{"formula": "RhLiSe2", "sg": "P-3m1, no. 164", "xc": "HSE06", "unit cell volume [Å³]": 71.32, "number of formula units Z": 1, "volume per atom [Å³]": 17.83}
{"formula": "GaBAl6N8", "sg": "Cm, no. 8", "xc": "PET-OMAD-S (machine-learned potential)", "unit cell volume (32 atoms) [Å³]": 319.1}
{"formula": "Rh7Au", "sg": "Fm-3m, no. 225", "xc": "PBEsol", "unit cell volume [Å³]": 445.5, "number of formula units Z": 4, "volume per atom [Å³]": 13.92}
{"formula": "Al4Te3SSe2", "sg": "Cm, no. 8", "xc": "r²SCAN", "unit cell volume (20 atoms) [Å³]": 637.0}
{"formula": "ZnCdP2S6", "sg": "C2, no. 5", "xc": "PET-OMat-S+D3(BJ) (machine-learned potential)", "unit cell volume [Å³]": 412.9, "number of atoms in the cell": 20, "volume per atom [Å³]": 20.65}
{"formula": "AlBi2ScO6", "sg": "R3, no. 146", "xc": "PBEsol", "unit cell volume (hexagonal axes, 30 atoms) [Å³]": 389.5, "volume per atom [Å³]": 12.98}
{"formula": "barium aluminum tantalate", "sg": "Fm-3m, no. 225", "xc": "MACE-MPA-0+D3(BJ) (machine-learned potential)", "unit cell volume [Å³]": 511.5, "number of atoms in the cell": 40}
{"formula": "Nb2Co", "sg": "I4/mcm", "xc": "r²SCAN", "unit cell volume [Å³]": 184.7, "number of atoms in the cell": 12}
{"formula": "Nb2AsP", "sg": "Imm2", "xc": "PET-OMat-S (machine-learned potential)", "unit cell volume [Å³]": 136.1, "number of formula units Z": 2}
{"formula": "Ga5PAs3Sb", "sg": "R3m, no. 160", "xc": "PET-OMat-S (machine-learned potential)", "unit cell volume (hexagonal axes) [Å³]": 732.0, "number of formula units Z": 3, "volume per atom [Å³]": 24.40}
{"formula": "NbAsS5", "sg": "C2", "xc": "r2SCAN+rVV10", "unit cell volume (Z = 8) [Å³]": 1429}
{"formula": "AlBiS2", "sg": "R-3m", "xc": "r²SCAN", "unit cell volume (hexagonal axes, 12 atoms) [Å³]": 263.7}
{"formula": "Cs3Na2TiAs3", "sg": "C2/m", "xc": "PBE", "unit cell volume [Å³]": 1225, "number of atoms in the cell": 36}
{"formula": "Re2RhPt8", "sg": "C2/m", "xc": "r²SCAN", "unit cell volume [Å³]": 329.6, "number of atoms in the cell": 22}
{"formula": "TlIr2F11", "sg": "Ibam", "xc": "r²SCAN", "unit cell volume (56 atoms) [Å³]": 994.0}
{"formula": "Sr4OSe3", "sg": "P4/mmm, no. 123", "xc": "PBEsol", "unit cell volume [Å³]": 216.1, "number of formula units Z": 1}